r²SCAN+rVV10 gives a film of tetragonal Ga2AsP(001) [zincblende (100)] on B3 BeTe(100), fit 2 a closest approach of atoms across the junction of 2.18 Å.

r²SCAN+rVV10 gives a film of orthorhombic Ta5B6(010) on tetragonal YB4(001) a d_min (film–substrate) of 1.82 Å.

r²SCAN+rVV10 gives a film of α-Ta(110) on cubic MgS(100), fit 2 a d_min (film–substrate) of 2.67 Å and an interface dipole potential step ΔV of 2.80 eV.

r²SCAN+rVV10 gives P-6m2 WN(10-10) on P4/nmm LaOF(001) a d_min (film–substrate) of 2.16 Å and an interface dipole potential step ΔV of 0.32 eV.

r²SCAN+rVV10 predicts that a film of cubic ZnS(110) on trigonal SiO2(10-10) has a d_min (film–substrate) of 1.88 Å and an interface dipole potential step ΔV of -2.20 eV.

r²SCAN+rVV10 gives a film of orthorhombic antiperovskite Ca3AsN(100) on rhombohedral CuRhO2(10-14) a d_min (film–substrate) of 1.46 Å.

r²SCAN+rVV10 gives a film of hexagonal PtSn(10-10) on trigonal BaMg2Bi2(0001) a d_min (film–substrate) of 2.59 Å.

r²SCAN+rVV10 predicts that P-6m2 NbN(10-10) on Pnma Li3PO4(101) has a d_min (film–substrate) of 2.02 Å and an interface dipole potential step ΔV of 0.75 eV.

r²SCAN+rVV10 gives a film of orthorhombic Pd2B(110) on orthorhombic KAs(001) a d_min (film–substrate) of 2.53 Å and an interface dipole potential step ΔV of 2.79 eV.

r²SCAN+rVV10 gives a film of Fe2P-type Pd2Si(0001) on tetragonal GeO2(110) a d_min (film–substrate) of 1.78 Å and an interface dipole potential step ΔV of -1.23 eV.

r²SCAN+rVV10 gives a film of Cu3Au-type NbIr3(111) on trigonal SiO2(10-10) a d_min (film–substrate) of 1.93 Å.

r²SCAN+rVV10 predicts that a film of orthorhombic Ni2Si(001) on rhombohedral AlF3(01-12) has a d_min (film–substrate) of 1.95 Å and an interface dipole potential step ΔV of -1.09 eV.

r²SCAN+rVV10 gives Fm-3m TiN(100) on F-43m NbRuSb(110) a d_min (film–substrate) of 2.29 Å and an interface dipole potential step ΔV of -1.29 eV.

r²SCAN+rVV10 predicts that a film of hexagonal Ru(0001) on cubic CdTe(110) has a d_min (film–substrate) of 2.67 Å and an interface dipole potential step ΔV of 1.21 eV.

r²SCAN+rVV10 gives a film of orthorhombic ZrPtGe(001) on tetragonal Ca4Sb2O(001) a d_min (film–substrate) of 2.75 Å and an interface dipole potential step ΔV of 1.24 eV.

r²SCAN+rVV10 gives a film of cubic YPd3(111) on hexagonal BN(0001) a d_min (film–substrate) of 2.93 Å and an interface dipole potential step ΔV of 1.13 eV.

r²SCAN+rVV10 gives a film of cubic TiRu(111) on rhombohedral Bi2Te3(0001) a d_min (film–substrate) of 2.77 Å and an interface dipole potential step ΔV of -0.0657 eV.

r²SCAN+rVV10 predicts that a film of tetragonal FeNi(101) on B35 CoSn(0001) has a d_min (film–substrate) of 2.44 Å.

r²SCAN+rVV10 predicts that a film of cubic HfRu(110) on cubic CdTe(110) has a d_min (film–substrate) of 2.70 Å and an interface dipole potential step ΔV of 0.56 eV.

r²SCAN+rVV10 predicts that P41212 SiO2(001) on Fm-3m SrSe(100) has a d_min (film–substrate) of 2.24 Å.

r²SCAN+rVV10 gives a film of hexagonal Ru(0001) on rhombohedral Sr3P2O8(0001) a d_min (film–substrate) of 2.86 Å and an interface dipole potential step ΔV of 2.81 eV.

r²SCAN+rVV10 predicts that P4/mmm FePt(100) on Fd-3m La2Hf2O7(110) has a d_min (film–substrate) of 2.10 Å and an interface dipole potential step ΔV of 1.62 eV.

r²SCAN+rVV10 gives Pm-3n Nb3Au(111) on P63/mmc MoTe2(0001) a d_min (film–substrate) of 2.76 Å and an interface dipole potential step ΔV of -0.47 eV.

r²SCAN+rVV10 gives P63mc MoN(11-20) on P63/mmc MoS2(0001) a d_min (film–substrate) of 2.47 Å and an interface dipole potential step ΔV of -0.70 eV.